Calculated properties

La3Ir3Ga [#63] by r2SCAN => N_5d(EF) of La in states/(eV·La atom) 0.45, N_4f(EF) of La in states/(eV·La atom) 0.046, N_5d(EF) of Ir in states/(eV·Ir atom) 0.27, N_4s(EF) of Ga in states/(eV·Ga atom) 0.035, N_4p(EF) of Ga in states/(eV·Ga atom) 0.36
Y3Te4 [#12] by r2SCAN+rVV10 => N_4d(EF) of Y in states/(eV·Y atom) 0.60, N_5s(EF) of Te in states/(eV·Te atom) 0.002, N_5p(EF) of Te in states/(eV·Te atom) 0.059
La3Ru2Ga2 [#11] by r2SCAN => N_5d(EF) of La in states/(eV·La atom) 0.62, N_4f(EF) of La in states/(eV·La atom) 0.090, N_4d(EF) of Ru in states/(eV·Ru atom) 0.68, N_4s(EF) of Ga in states/(eV·Ga atom) 0.047, N_4p(EF) of Ga in states/(eV·Ga atom) 0.62
K2CaRhO4 [P2/m] by r2SCAN => N_3d(EF) of Ca in states/(eV·Ca atom) 0.041, N_4d(EF) of Rh in states/(eV·Rh atom) 1.38, N_2p(EF) of O in states/(eV·O atom) 0.30
NiCu3 [#65] by r2SCAN => N_3d(EF) of Ni in states/(eV·Ni atom) 0.92, N_3d(EF) of Cu in states/(eV·Cu atom) 0.096
WMoNiP3 [#12] by r2SCAN => N_5d(EF) of W in states/(eV·W atom) 0.70, N_4d(EF) of Mo in states/(eV·Mo atom) 0.58, N_3d(EF) of Ni in states/(eV·Ni atom) 0.48, N_3p(EF) of P in states/(eV·P atom) 0.18
SrAu6Al [#123] by r2SCAN => N_4d(EF) of Sr in states/(eV·Sr atom) 0.54, N_5d(EF) of Au in states/(eV·Au atom) 0.10, N_3p(EF) of Al in states/(eV·Al atom) 0.53
CrRhZnGa [F-43m] by r2SCAN => N_3d(EF) of Cr in states/(eV·Cr atom) 0.49, N_4d(EF) of Rh in states/(eV·Rh atom) 0.37, N_3d(EF) of Zn in states/(eV·Zn atom) 0.011, N_4s(EF) of Ga in states/(eV·Ga atom) 0.029, N_4p(EF) of Ga in states/(eV·Ga atom) 0.20
V3Ru4Ge [Pmmm] by r2SCAN => N_3d(EF) of V in states/(eV·V atom) 1.46, N_4d(EF) of Ru in states/(eV·Ru atom) 0.56, N_4s(EF) of Ge in states/(eV·Ge atom) 0.031, N_4p(EF) of Ge in states/(eV·Ge atom) 0.029
Cs2AlTe3O12 [#166] by r2SCAN => N_3p(EF) of Al in states/(eV·Al atom) 0.011, N_5s(EF) of Te in states/(eV·Te atom) 0.001, N_5p(EF) of Te in states/(eV·Te atom) 0.011, N_2p(EF) of O in states/(eV·O atom) 0.43
Mg4In3 [Immm] by r2SCAN => N_5s(EF) of In in states/(eV·In atom) 0.12, N_5p(EF) of In in states/(eV·In atom) 0.43
Sr2Pt3InSn4 [#115] by r2SCAN => N_4d(EF) of Sr in states/(eV·Sr atom) 0.34, N_5d(EF) of Pt in states/(eV·Pt atom) 0.24, N_5s(EF) of In in states/(eV·In atom) 0.064, N_5p(EF) of In in states/(eV·In atom) 0.19, N_5s(EF) of Sn in states/(eV·Sn atom) 0.046, N_5p(EF) of Sn in states/(eV·Sn atom) 0.39
PdCu5Ga2 [#55] by r2SCAN => N_4d(EF) of Pd in states/(eV·Pd atom) 0.27, N_3d(EF) of Cu in states/(eV·Cu atom) 0.11, N_4s(EF) of Ga in states/(eV·Ga atom) 0.069, N_4p(EF) of Ga in states/(eV·Ga atom) 0.53
Pd2CuAg [#160] by r2SCAN => N_4d(EF) of Pd in states/(eV·Pd atom) 0.67, N_3d(EF) of Cu in states/(eV·Cu atom) 0.13, N_4d(EF) of Ag in states/(eV·Ag atom) 0.032
LaMgRuIn3 [Pmma] by r2SCAN => N_5d(EF) of La in states/(eV·La atom) 0.62, N_4f(EF) of La in states/(eV·La atom) 0.088, N_4d(EF) of Ru in states/(eV·Ru atom) 0.67, N_5s(EF) of In in states/(eV·In atom) 0.038, N_5p(EF) of In in states/(eV·In atom) 0.41
ZrCu3Si2 [#12] by r2SCAN => N_4d(EF) of Zr in states/(eV·Zr atom) 0.64, N_3d(EF) of Cu in states/(eV·Cu atom) 0.077, N_3p(EF) of Si in states/(eV·Si atom) 0.21